DFT results

Task: estimate the optB88-vdW result for the zirconium tungsten nitride ZrWN [Imma] (on the lattice of TiWN).
Answer: DOS within ~0.2 eV of EF 0.375 states/eV per atom

Q: What does SOGGA give for Co2NiCu [P21/m] (+3% uniaxial strain along [100])?
A: The DOS within ~0.2 eV of EF is 1.094 states/eV per atom, the spin polarization around the Fermi energy is -69.03 % and the largest atomic spin magnetic moment is 1.646 Bohr magnetons.

Q: What does DFT-r2SCAN give for Sc5Cu4Al intermetallic [P4/mmm] (+4.5% uniaxial strain along [100], other dimensions held)?
A: The DOS within ~0.2 eV of EF is 0.672 states/eV per atom, the E_strained − E_unstrained is 13.64 meV per atom and the stress along the uniaxial loading direction (positive for tension) is 5.289 GPa.

Task: estimate the SOGGA result for Y3GeTe2(100) surface [Immm] (6.3 Å film).
Answer: DOS within ~0.2 eV of EF 0.775 states/eV per atom

Task: estimate the DFT-PBEsol result for a (100) film of Zn2InAl2 intermetallic (about 10 Å thick (on the ordered crystal's own axes)) (remark: doubtful).
Answer: DOS within ~0.2 eV of EF 0.410 states/eV per atom

Task: estimate the WC result for W2CSi [Pmm2].
Answer: DOS within ~0.2 eV of EF 0.519 states/eV per atom and average electron speed at the Fermi level 3.234 10⁵ m/s

Q: What does DFT-PBEsol give for Ag2Cu7 intermetallic [P-31m]?
A: The DOS within ~0.2 eV of EF is 0.286 states/eV per atom, the G_VRH is 48.22 GPa, the Young's modulus (Voigt–Reuss–Hill average) is 130.8 GPa, the C11 is 225.7 GPa, the C12 is 120.8 GPa and the C13 is 105.9 GPa.

Q: What does OFR2 give for Ru2PtAl3 [Cmmm] (remark: doubtful: the average over energy may be far from the value at the Fermi level itself, and can even change the other way)?
A: The DOS within ~0.2 eV of EF is 0.258 states/eV per atom.

Q: What does SCAN give for V2CGe MAX phase?
A: The DOS within ~0.2 eV of EF is 0.598 states/eV per atom.

Q: What does vdW-DF3-opt1 give for AlGa intermetallic [P-6m2]?
A: The DOS within ~0.2 eV of EF is 0.429 states/eV per atom.

Q: What does rev-vdW-DF2 give for the mercury cadmium tin antimonide HgCdSn2Sb4 [I-4]?
A: The DOS within ~0.2 eV of EF is 0.059 states/eV per atom.

Task: estimate the DFT-r2SCAN result for NbIrCo [P63/mmc] (at 4 GPa).
Answer: DOS within ~0.2 eV of EF 0.726 states/eV per atom

Task: estimate the BEEF-vdW result for a (010)-oriented surface of LaIrIn2 intermetallic [Cmcm] (15.3 Å film).
Answer: DOS within ~0.2 eV of EF 0.558 states/eV per atom

Q: What does DFT (LDA) give for IrLaGeN [P4/nmm]?
A: The DOS within ~0.2 eV of EF is 0.362 states/eV per atom.

Task: estimate the DFT-r2SCAN result for Ru4Pt3 intermetallic [Imm2].
Answer: DOS within ~0.2 eV of EF 1.013 states/eV per atom

Task: estimate the DFT-r2SCAN result for the ytterbium silver phosphide YbAg2P2 [P-3m1] (on the lattice of YbZn2P2).
Answer: DOS within ~0.2 eV of EF 0.843 states/eV per atom, G_VRH 40.41 GPa, Young's modulus (Voigt–Reuss–Hill average) 107.6 GPa, C11 161.1 GPa, C12 84.31 GPa and C13 81.54 GPa

Q: What does HSE12s+SOC give for InAl3N3As [R3m] (+0.75% biaxial strain in the (0001) plane)?
A: The DOS within ~0.2 eV of EF is 0.079 states/eV per atom, the E_strained − E_unstrained is 1.533 meV per atom and the ⟨σ∥⟩ (tension positive) is 2.150 GPa.

Task: estimate the DFT-HSE06 result for the tantalum selenide Ta2Se3 [P21/m] (-1.5% biaxial strain in the (001) plane).
Answer: DOS within ~0.2 eV of EF 0.295 states/eV per atom, E_strained − E_unstrained 3.988 meV per atom and ⟨σ∥⟩ (tension positive) -2.364 GPa

Q: What does TM give for Ni2PtCo3FeMn [P2/m] (+3.6% biaxial strain in the (001) plane)?
A: The DOS within ~0.2 eV of EF is 0.894 states/eV per atom, the spin polarization around the Fermi energy is -46.03 % and the largest atomic spin magnetic moment is 3.267 Bohr magnetons.

Q: What does r²SCAN+SOC give for a (001)-oriented surface of ScW intermetallic [P4/nmm] (15.0 Å film)?
A: The DOS within ~0.2 eV of EF is 0.752 states/eV per atom.

Q: What does DFT-HSE06 give for the lanthanum tantalum carbide LaTaC2 [R-3m]?
A: The DOS within ~0.2 eV of EF is 0.179 states/eV per atom and the average electron speed at the Fermi level is 5.555 10⁵ m/s.

Task: estimate the rev-vdW-DF2 result for 1T-ZrTe2 [P-3m1].
Answer: DOS within ~0.2 eV of EF 0.333 states/eV per atom and average electron speed at the Fermi level 4.740 10⁵ m/s

Q: What does DFT-HSE06 give for Ge2SSeTe2 [P3m1] (on the lattice of Hf2SSeTe2)?
A: The DOS within ~0.2 eV of EF is 0.481 states/eV per atom.

Task: estimate the DFT-HSE06 result for ZrCoNiZn intermetallic [F-43m].
Answer: DOS within ~0.2 eV of EF 0.658 states/eV per atom, average electron speed at the Fermi level 4.017 10⁵ m/s, C11 77.16 GPa, C12 205.5 GPa and C44 85.01 GPa